First-principles data

With PET-OMat-S (machine-learned potential), we obtain for trigonal PdCoRuSi6 (No. 156) a cell volume (9 atoms) of 132.4 Å³.
With PBEsol+D3(BJ)+SOC, we obtain for tetragonal ordered Ga0.6Al0.4As (No. 119) a unit cell volume (20 atoms) of 441.9 Å³.
With CHGNet 0.3.0 (machine-learned potential), we obtain for PtAu2 (C2/m) a volume of the unit cell of 207.2 Å³ and a number of atoms in the cell of 12.
With PBE, we obtain for MgCu2SnSe4 (C2/m) a cell volume (16 atoms) of 337.1 Å³.
With r2SCAN, we obtain for monoclinic Zr4Hf2B3C (No. 5) a cell volume V of 331.2 Å³ and a number of atoms in the cell of 20.
Calculations on rock-salt GaN with r2SCAN yield a unit cell volume of 75.37 Å³, a number of atoms in the cell of 8 and a volume per atom of 9.421 Å³.
With PBEsol, we obtain for TaNbN2 (Imm2) a cell volume V of 85.19 Å³ and a number of formula units Z of 2.
With revTPSS, we obtain for Cr3Si-type Mo3Si a unit-cell volume of 116.0 Å³, a number of atoms in the cell of 8 and a volume per atom of 14.50 Å³.
Calculations on tetragonal C4H12Br2CuN20 (No. 104) with HSE06+D3(BJ) yield a volume of the unit cell (78 atoms) of 837.3 Å³ and a volume per atom of 10.73 Å³.
With PET-OMat-S (machine-learned potential), we obtain for B2 CoFe (No. 221) a unit cell volume (Z = 1) of 22.95 Å³.
With LDA, we obtain for trigonal ordered Ga0.75Al0.25As (No. 156) a volume of the unit cell of 178.7 Å³, a number of atoms in the cell of 8 and a volume per atom of 22.33 Å³.
Calculations on cubic Ag (No. 229) with SCAN+rVV10 yield a volume of the conventional unit cell of 33.92 Å³ and a number of atoms in the cell of 2.
Calculations on tetragonal In2CuAgTe4 (No. 82) with PET-OMat-S+D3(BJ) (machine-learned potential) yield a unit cell volume of 505.1 Å³ and a number of atoms in the cell of 16.
With PBEsol, we obtain for tetragonal ZnIr2Y3 (No. 123) a unit cell volume of 121.0 Å³ and a number of formula units Z of 1.
Calculations on triclinic Al4Sr2Te5Se3 (No. 1) with r2SCAN yield a unit-cell volume (14 atoms) of 439.7 Å³ and a volume per atom of 31.41 Å³.
With PBEsol, we obtain for BaPd2Cd (Pmmn) a volume of the unit cell (8 atoms) of 197.0 Å³ and a volume per atom of 24.62 Å³.